{"compound": "monoclinic Ag2 Ba1 S3 Se1 Si1", "space_group": "Cm", "method": "r2SCAN", "unit cell volume (16 atoms) [Å³]": 381.9}
{"compound": "L21 GdPd2In", "method": "r2SCAN", "unit cell volume (16 atoms) [Å³]": 313.6, "volume per atom [Å³]": 19.60}
{"compound": "trigonal Li2 N4 Zr3", "space_group": "P3m1", "method": "PBEsol", "unit cell volume [Å³]": 194.6, "number of formula units Z": 2}
{"compound": "tetragonal Au2 Dy1 Si2", "space_group": "I4/mmm", "method": "r2SCAN", "cell volume [Å³]": 182.8, "number of formula units Z": 2}
{"compound": "orthorhombic C2 Ge1 Ta4", "space_group": "Cmcm", "method": "r2SCAN", "cell volume V (Z = 4) [Å³]": 383.9, "volume per atom [Å³]": 13.71}
{"compound": "orthorhombic Os5 Pd1 Re4", "space_group": "Amm2", "method": "r2SCAN", "unit cell volume [Å³]": 285.6, "number of atoms in the cell": 20}
{"compound": "triclinic Cl9 Li3 Lu2", "space_group": "P1", "method": "r2SCAN+rVV10", "volume of the unit cell [Å³]": 311.1, "number of formula units Z": 1, "volume per atom [Å³]": 22.22}
{"compound": "orthorhombic H2 Sc1 Ta1", "space_group": "Pmmm", "method": "PBEsol", "unit cell volume [Å³]": 44.65, "number of formula units Z": 1}
{"compound": "trigonal S4 Se2 Sn2 Ti1", "space_group": "P3m1", "method": "LDA", "cell volume V [Å³]": 191.5, "number of formula units Z": 1, "volume per atom [Å³]": 21.28}
{"compound": "tetragonal Ag1 La1 O1 S1", "space_group": "P4/nmm", "method": "PBEsol", "volume of the conventional unit cell [Å³]": 143.6, "number of formula units Z": 2, "volume per atom [Å³]": 17.95}
{"compound": "Hf4CrGa3N", "space_group": "P-31m", "method": "r2SCAN", "unit cell volume (Z = 2) [Å³]": 290.3, "volume per atom [Å³]": 16.13}
{"compound": "MoPt", "space_group": "Pmma", "method": "MACE-MPA-0 (machine-learned potential)", "conventional cell volume [Å³]": 60.82, "number of atoms in the cell": 4}
{"compound": "KHI2", "space_group": "I4/mcm", "method": "HSE06", "conventional cell volume [Å³]": 577.9, "number of formula units Z": 4}
{"compound": "orthorhombic Ce2 Cu1 Rb1 Te4", "space_group": "Cmcm", "method": "r2SCAN+rVV10", "volume of the unit cell [Å³]": 1095, "number of formula units Z": 4}
{"compound": "bridgmanite (MgSiO3)", "method": "SevenNet-0+D3(BJ) (machine-learned potential)", "unit cell volume (Z = 4) [Å³]": 162.5}
{"compound": "rhombohedral Cl2 Li1 Na1", "space_group": "R-3m", "method": "PBE", "unit-cell volume (hexagonal axes) [Å³]": 239.6, "number of formula units Z": 3, "volume per atom [Å³]": 19.97}
{"compound": "alpha-Ta5Si3", "space_group": "I4/mcm", "method": "PBEsol", "conventional cell volume [Å³]": 498.9, "number of atoms in the cell": 32}
{"compound": "orthorhombic K1 P1 Pb1 S4", "space_group": "Pnma", "method": "r2SCAN+rVV10", "unit cell volume [Å³]": 715.1, "number of atoms in the cell": 28}
{"compound": "monoclinic F8 Se1 Ti1", "space_group": "P21", "method": "r2SCAN+rVV10", "conventional cell volume [Å³]": 282.2, "number of formula units Z": 2}
{"compound": "hexagonal B2 Ta1", "space_group": "P63/mmc", "method": "r2SCAN", "volume of the conventional unit cell (6 atoms) [Å³]": 62.46}
{"compound": "triclinic S1 Se4 Sn2 Te3 Ti2", "space_group": "P1", "method": "r2SCAN", "unit cell volume [Å³]": 397.3, "number of formula units Z": 1}
{"compound": "trigonal Ca1 Mn2 O8", "space_group": "P-3m1", "method": "HSE06+D3", "remark": "doubtful: it relaxed to a cell whose proportions differ from the given one's by over 8%", "unit-cell volume [Å³]": 177.1, "number of formula units Z": 1, "volume per atom [Å³]": 16.10}
{"compound": "orthorhombic Ga1 In2 Pd3 Rh3 Zn3", "space_group": "Cmm2", "method": "HSE06", "volume of the unit cell [Å³]": 356.8, "number of atoms in the cell": 24, "volume per atom [Å³]": 14.86}
{"compound": "orthorhombic Ge1 Ir1 Pr1", "space_group": "Pnma", "method": "r2SCAN", "cell volume [Å³]": 235.7, "number of formula units Z": 4}